Simulation summary

Formula, Space group, Functional, Result
MoSnTe4, P2/m, rev-vdW-DF2, unit cell volume (Z = 1) 172.3 Å³
La2AlMoO6, P2_1/c, DFT (r2SCAN), unit cell volume (Z = 2) 242.8 Å³
Mg15Rh3Cu2Hg, C2/m, PET-OMAD-S (machine-learned potential), unit cell volume (Z = 2) 802.8 Å³
2H-WS2, P63/mmc, r2SCAN+rVV10, unit cell volume 110.0 Å³; number of formula units Z 2
VMoBr6, P-6, r2SCAN+rVV10, unit cell volume 419.7 Å³; number of formula units Z 2
Sr2HfPbO6, I4/m, DFT-PBEsol, unit cell volume 280.4 Å³; number of atoms in the cell 20
AgCuSc2Se4, I-42m, DFT-PBEsol, unit cell volume 399.0 Å³; number of atoms in the cell 16
ThCr2Si2-type LaCo2Si2, I4/mmm, revPBE, unit cell volume (Z = 2) 164.7 Å³; volume per atom 16.47 Å³